hexagonal Ca2SrBr6 [P-62m, no. 189] / PBEsol / cell volume V (9 atoms): 245.5 Å³
monoclinic La6Pt3C [P21/c, no. 14] / r²SCAN / cell volume V: 561.0 Å³ / number of formula units Z: 2 / volume per atom: 28.05 Å³
trigonal ZrSb2O6F2 [P-3m1, no. 164] / r2SCAN+D3(BJ) / cell volume V: 163.1 Å³ / number of formula units Z: 1
monoclinic Sr2Bi2O2Te3 [C2/m, no. 12] / MS0 / cell volume V: 513.8 Å³ / number of atoms in the cell: 18